Formula	Space group	System	Functional	Remark	Result
ordered Ge₀.₁₈₇₅Si₀.₈₁₂₅	No. 1	-	r2SCAN	-	energy separation between the two highest valence bands 0.00 eV
Rb₃BaBiP₄O₁₄	No. 4	-	r2SCAN shifted to the HSE06 gap with spin–orbit coupling	-	direct optical absorption onset E_onset at 1 μm⁻¹ 5.19 eV; theoretical absorption onset energy minus bandgap 0.03 eV; direct optical absorption onset E_onset at 10 μm⁻¹ 5.24 eV; absorption coefficient at 589 nm from direct transitions 0.00 per μm; theoretical maximum power conversion efficiency of a 0.5 μm thick solar cell from direct absorption 0.0 %
Ag₃SiF₇	No. 8	p-type conduction	HSE06 with spin–orbit coupling	The holes are so heavy that they may hop rather than move in bands, which the calculation assumes	maximum PF/τ at 300 K 9.8 ×10¹⁰ W/(m K² s); maximum PF/τ at 600 K 14 ×10¹⁰ W/(m K² s); maximum PF/τ at 900 K 13 ×10¹⁰ W/(m K² s)
Gd₂SiO₄Te	No. 57	-	r2SCAN	-	convex hull distance ΔE_hull 0.0 meV atom⁻¹; cohesive energy Ec 6.42 eV/atom; calculated density 7.29 g/cc; ΔEf with SOC -3.123 eV/atom
InGeO	P42/mcm	-	r2SCAN	-	formation energy -1.01 eV/atom
Al6BAs7	R3m	-	r2SCAN	-	a-axis length 3.936 Å; lattice parameter c 67.80 Å
AlCuP₂Se₆	No. 146	-	r2SCAN+rVV10	-	average on-site IFC (Cu) 80 N/m; average on-site IFC (Al) 108 N/m; average on-site IFC (P) 288 N/m; average on-site IFC (Se) 132 N/m
CrSbS₄	No. 12	T = 600 K	r2SCAN+rVV10	-	lattice thermal conductivity along the a axis 1.5 W/mK; lattice contribution to the b-axis thermal conductivity 14 W/mK; lattice part of the thermal conductivity along c 11 W/mK
RuGaO₄	No. 14	-	r2SCAN	-	stiffness coefficient c46 -39.4 GPa
CoPtGeSi	Pmc21	-	r2SCAN	-	density of states within about 0.2 eV of the Fermi energy 0.198 states/eV per atom
ZrW2 on c-BN(110)	-	-	r2SCAN with HSE06 band edges	this method failed its lab check	n-type Schottky barrier height 3.07 eV; p-type Schottky barrier height 2.71 eV
PtIrLaGe₂	No. 129	-	r2SCAN	-	reflectance at 450 nm 46 %; reflectance at 550 nm 46 %; reflectance at 633 nm 47 %; reflectance at 650 nm 49 %
InNa₃S₃	No. 15	-	r2SCAN+rVV10	-	stiffness coefficient c44 14.4 GPa; stiffness coefficient c55 11.5 GPa; stiffness coefficient c66 14.0 GPa; stiffness coefficient c15 -9.6 GPa; stiffness coefficient c25 -1.6 GPa; stiffness coefficient c35 0.1 GPa
C₂₈H₂₈N₂NiO₂S₄	No. 2	-	r2SCAN+rVV10	-	number of electrons in occupied 2p states per C atom 2.7; band center ε_2p − E_VBM of occupied C states -5.87 eV; number of electrons in occupied 2p states per O atom 4.1; band center ε_2p − E_VBM of occupied O states -6.21 eV; number of electrons in occupied 3p states per S atom 4.3; band center ε_3p − E_VBM of occupied S states -2.77 eV
Ca₃Na₂Br₈	No. 12	-	r2SCAN+rVV10	-	Vzz(Na) 0.33 ×10²¹ V/m²; Na quadrupolar asymmetry parameter ηQ 0.27; absolute value of eQV_zz/h at the sodium nucleus 0.822 MHz; highest pure quadrupole resonance frequency of sodium 0.416 MHz
protoenstatite (MgSiO₃)	-	T = 600 K	r2SCAN	-	median group speed of heat-carrying modes in the direction of poorest heat conduction 2.6 km/s; median phonon lifetime (heat-carrying modes, minimum-κ direction) 1.2 ps
GaIn₂Ba	No. 38	-	r2SCAN	-	atomic volume 28.6 Å³ per atom
Sn₂PbO₆	No. 136	-	a fit to the RPA's screening (on r2SCAN's bands)	-	inverse screening length 1.37 Å⁻¹
Ca4PtAu	C2/c	-	r2SCAN	-	first-neighbor distance r(Ca–Pt) 2.93 Å; first-neighbor distance r(Ca–Au) 3.04 Å
SrCO₃	No. 11	-	r2SCAN	-	energy separation between the two highest valence bands 0.37 eV
Pd₂YCaSi₄	No. 38	-	r2SCAN	-	mean interband ε″ (800–2500 nm) 25
ordered LiTa₀.₂₅Nb₀.₇₅O₃	No. 146	Li-on-Nb antisite (Li_Nb), on the 3a site, fractional coordinates 0, 0, 0.11	r2SCAN with HSE06 band edges	further charges may be stable	(0/+1) thermodynamic transition level above the valence band edge 1.82 eV; (0/+1) thermodynamic transition level below the conduction band edge 3.22 eV; (−4/0) thermodynamic transition level above the valence band edge 2.02 eV; (−4/0) thermodynamic transition level below the conduction band edge 3.01 eV
P3̄m1 Ag₂BaS₂(0001) on a Fm3̄m AgCl(111) substrate	-	-	r2SCAN+rVV10	-	work per unit area to separate the interface into two free surfaces 0.93 J/m^2; shortest interatomic distance across the interface 2.41 Å; interface dipole potential step ΔV -0.96 eV
AgLaCaS₃	No. 63	-	r2SCAN	-	conduction-band effective mass along a 0.65 mₑ; electron effective mass along c 1.7 mₑ; b-axis electron effective mass 2.4 mₑ